First-principles data

According to DFT (r2SCAN), a-Ta₅₁Ti₄₉ (at.%) (remark: a learned potential made the glass; some cells are partly ordered; this method failed its lab check) has a total thermal conductivity at 300 K of 5.39 W/(m K), an electronic thermal conductivity at 300 K of 4.91 W/(m K) and a vibrational thermal conductivity at 300 K of 0.48 W/(m K).